Calculated properties

Q: What does r2SCAN give for NASICON-type AgHf2(PO4)3?
A: The frequency of the most intense Raman mode is 1045 cm-1, the area percentage of the strongest Raman peak is 21, the scattering efficiency of the strongest Raman-active phonon is 47 ×10⁻⁹ per cm per sr, the sum of the scattering efficiencies of all Raman lines is 220 ×10⁻⁹ per cm per sr and the orientationally averaged clamped-ion permittivity is 2.94.

Task: estimate the r2SCAN+rVV10 with HSE06 band edges result for an InSe/MoS2 heterobilayer.
Answer: conduction-band edge of the top layer above that of the bottom layer 0.111 eV

Q: What does HSE12+SOC give for W4C3 (R-3m) (with the lattice vectors of V4C3)?
A: The computed energy band gap is 0.00 eV.

Task: estimate the r2SCAN result for iridium-193 Mössbauer spectra of ordered Hf0.5Ti0.5MnIrAl (P-4m2).
Answer: Ir Mössbauer shift δ (w.r.t. Ir metal) 0.93 mm/s

Q: What does r2SCAN+rVV10 give for AgGaSiSe4 (I-4) (T/K = 600)?
A: The lattice thermal conductivity κL in the a direction is 1.1 W m-1 K-1, the lattice thermal conductivity κl in the b direction is 1.1 W m-1 K-1 and the κL,c is 1.1 W m-1 K-1.

Q: What does TM give for AuCuPdSn (Ama2)?
A: The computed energy band gap is 0.00 eV.

Q: What does r2SCAN give for YbNi4P2 (P4_2/mnm)?
A: The ΔEf is -0.82 eV atom⁻¹.

Task: estimate the PET-OMAD-S (machine-learned potential) result for ordered Zn0.5Hg0.5Se0.5Te0.5 (C2).
Answer: GH 17.82 GPa, Young's modulus (Voigt–Reuss–Hill average) 47.47 GPa, maximum zone-centre vibrational frequency of the computational cell 208.8 cm-1, mixing enthalpy with respect to I-42m Hg2SeTe and I-42m Zn2SeTe 6.986 meV/atom, Hill-averaged Poisson ratio 0.332 and longitudinal sound velocity vl (polycrystalline) 3.185 km s⁻¹